{"formula": "Mn4Ta2O9", "sg": "P-3c1", "xc": "r2SCAN+U", "m_e* [m₀]": 1.20}
{"formula": "K3Au3Sb2", "sg": "R-3m", "xc": "r2SCAN+rVV10", "in-plane (ab) electron effective mass [m₀]": 0.15, "electron effective mass along c [m₀]": 4.6}
{"formula": "Ba₂Ti₄O₉F₂", "sg": "C2/m", "case": "p-type carriers", "xc": "r2SCAN + spin-orbit coupling", "remark": "The holes are so heavy that they may hop rather than move in bands, which the calculation assumes", "maximum power factor divided by relaxation time at 300 K [×10¹⁰ W/(m K² s)]": 16, "maximum power factor divided by relaxation time at 600 K [×10¹⁰ W/(m K² s)]": 23, "maximum power factor divided by relaxation time at 900 K [×10¹⁰ W/(m K² s)]": 24}
{"formula": "C₂₄H₂₀N₂O₆", "sg": "P-1", "xc": "r2SCAN+rVV10", "nearest-neighbour bond length d(H–O) [Å]": 1.01, "nearest-neighbour bond length d(C–H) [Å]": 1.08, "nearest-neighbour bond length d(C–O) [Å]": 1.24, "nearest-neighbour bond length d(C–N) [Å]": 1.34, "C–C nearest-neighbor distance [Å]": 1.38}
{"formula": "Ca-Pd-In-Ga compound CaPd₂InGa", "sg": "P4/nmm", "xc": "r2SCAN", "CIELAB lightness": 87, "a* coordinate in CIELAB color space": -3, "CIELAB b* (+ yellow, − blue)": 14, "C* value in CIELAB color space": 14}
{"formula": "Pd9Pt2Sb", "sg": "P4/mmm", "xc": "r2SCAN", "EFG V_zz (Sb) [×10²¹ V/m²]": -3.55, "η_Q(Sb)": 0.00, "modulus of the antimony nuclear quadrupole coupling e²Qq/h [MHz]": 46.6, "highest pure quadrupole resonance frequency of antimony [MHz]": 14.0}
{"formula": "amorphous TaSiHfOx (Ta:Si:Hf = 64:23:13)", "xc": "r2SCAN+rVV10", "remark": "a learned potential made the glass", "density [g cm⁻³]": 6.65}
{"formula": "Ba-Mg-Bi compound Ba₂MgBi₂", "sg": "Cmc2₁", "xc": "r2SCAN and r2SCAN+rVV10", "remark": "signs depend on the cell's orientation", "linear electrooptic coefficient r23 (electronic only) [pm/V]": 0.37, "linear electrooptic coefficient r33 (electronic only) [pm/V]": 0.63, "linear electrooptic coefficient r42 (electronic only) [pm/V]": 0.36, "linear electrooptic coefficient r13 (electronic only) [pm/V]": 0.33, "linear electrooptic coefficient r51 (electronic only) [pm/V]": 0.34}
{"formula": "yttrium indium aluminum nitride YInAl₂N₄", "sg": "I-4", "case": "+3% biaxial strain in the (001) plane", "xc": "r2SCAN", "average volume per atom [Å^3/atom]": 13}
{"formula": "BiNbO₄ (010)/Na₃P (0001) interface", "xc": "r2SCAN+rVV10 with HSE06 band edges", "valence-band edge of BiNbO₄ above that of Na₃P [eV]": -2.10}
{"formula": "crystalline Zr₃Ta on an a-ZrO₂ substrate, with 4.5 interfacial O atoms per nm²", "xc": "r2SCAN", "remark": "a learned potential made the glass; this method failed its lab check", "effective workfunction Φ_eff [eV]": 3.639}
{"formula": "amorphous Sn-In-Ga-O (cation ratio Sn:In:Ga = 65:28:7)", "xc": "r2SCAN+rVV10", "remark": "a learned potential made the glass", "harmonic heat capacity at 100 K [J/(g K)]": 0.159, "harmonic heat capacity at 150 K [J/(g K)]": 0.236, "harmonic heat capacity at 200 K [J/(g K)]": 0.296, "harmonic heat capacity at 250 K [J/(g K)]": 0.341, "harmonic heat capacity at 300 K [J/(g K)]": 0.374, "harmonic heat capacity at 400 K [J/(g K)]": 0.416}